{"compound": "ordered Hf0.5Zr0.5N", "space_group": "I41/amd", "method": "DFT (PBEsol)", "lowest zone-centre optic mode frequency (negative when imaginary) [cm⁻¹]": 132.6, "e-ph resistivity at 300 K (I ∥ ab) [μΩ·cm]": 11.09, "e-ph resistivity at 300 K (I ∥ c) [μΩ·cm]": 14.52, "electron-phonon coupling parameter": 0.681, "electron mean free path λ (300 K) [nm]": 6.133}